Computed values

Crystal & Symmetry & Functional & Result \\
\hline
Hf$_{2}$TiSe$_{6}$ & P$\bar{3}$m1 & PBE+D3(BJ) & volume of the conventional unit cell 207.2 Å³; number of atoms in the cell 9 \\
Bi$_{5}$Se$_{8}$ & F$\bar{4}$3m & r²SCAN+rVV10 & volume of the unit cell 1718 Å³; number of formula units Z 4 \\
La3MoC3 & Cmcm & r2SCAN meta-GGA & unit cell volume 562.5 Å³; number of atoms in the cell 28; volume per atom 20.09 Å³ \\
Hf$_{4}$VN$_{5}$ & R$\bar{3}$m & PET-OMat-S (machine-learned potential) & unit cell volume (hexagonal axes, 30 atoms) 334.6 Å³ \\
BaMnO$_{3}$ (barium manganite) & P6$_{3}$mc & MS2 & unit cell volume 134.8 Å³; number of atoms in the cell 10 \\
Rb2TiO(P2O7) & Pnma & r2SCAN meta-GGA & volume of the unit cell (Z = 4) 883.0 Å³ \\
RbAg$_{4}$Br$_{5}$ & F$\bar{4}$3m & HSEsol & cell volume V (Z = 4) 1323 Å³ \\
Cs2Sn2Br3I3 & Pmmm & PET-OMat-S (machine-learned potential) & cell volume V 455.9 Å³; number of formula units Z 1 \\
corderoite (Hg$_{3}$S$_{2}$Cl$_{2}$) & - & r²SCAN+rVV10 & unit-cell volume 714.8 Å³; number of atoms in the cell 28 \\
Mg2MoN2Cl & P-6m2 & DFT-LDA & conventional cell volume (6 atoms) 77.54 Å³ \\
NaCrGe$_{2}$O$_{6}$ & C2/c & r2SCAN meta-GGA & conventional cell volume (40 atoms) 457.2 Å³; volume per atom 11.43 Å³ \\
GaAl2N3 & Cc & HSE06 hybrid DFT & conventional cell volume (24 atoms) 257.0 Å³; volume per atom 10.71 Å³ \\